Simulation summary

V2FeNiIr2Al2 [P-4m2, #115] by r2SCAN meta-GGA → V–Fe nearest-neighbor distance 2.53 Å, V–Ir nearest-neighbor distance 2.53 Å, Ir–Al nearest-neighbor distance 2.55 Å, Ni–Al nearest-neighbor distance 2.55 Å
Rb2Ge2S5 [C2/c, #15], 300 K by r2SCAN+rVV10 → 3rd-order/2nd-order force ratio in percent for thermal displacements with classical statistics 19, 4ph percentage of the scattering rate of heat-carrying modes 16, percent of lattice heat conduction due to interband phonon tunneling 38
Zn3As2O6 [Pbam, #55], (121) surface by r2SCAN meta-GGA → E_surf 0.58 J m-2
CaB2C2 [I4/mcm, #140] by HSE06 hybrid DFT → calculated min. direct gap 1.68 eV
RaCu3O4 [Cmmm] by r2SCAN meta-GGA → density of states effective mass for electrons 7.8 m0, effective density of states in the conduction band at 300 K 5.5e+20 cm⁻³, energy distance to the next-lowest conduction band with the same spin orientation 0.05 eV, effective hole mass 0.87 m0, density of states effective mass of holes 3.3 m0, N_v at 300 K 1.5e+20 cm⁻³
SrBe3O4 [P-62c] by r2SCAN shifted to the HSE06 gap → photon energy at which the direct absorption coefficient reaches 1 μm⁻¹ 6.16 eV, calculated onset energy in excess of the band gap E_g 0.43 eV, photon energy at which the direct absorption coefficient reaches 10 μm⁻¹ 6.80 eV, α_dir(589 nm) 0.00 per μm, photovoltaic efficiency limit of a 0.5 μm film from direct optical transitions 0.0 %
FrP2IO8 [C2/m, #12] by r2SCAN + SOC → VB spin splitting 0.00 meV, valence-band linear Rashba/Dresselhaus spin-splitting coefficient 0.00 eV Å, conduction band spin-splitting energy 0.00 meV, SOC-induced spin-splitting parameter α (conduction band) 0.00 eV Å
C6H15NO8 [P21, #4], (101) surface, terminated by H (out of 3 H), with HO, H, O, 2 H (out of 3 H) and N beneath by r2SCAN+rVV10 → surface relaxation Δz of the outer H atoms (relative to the slab center, outward positive) -0.57 Å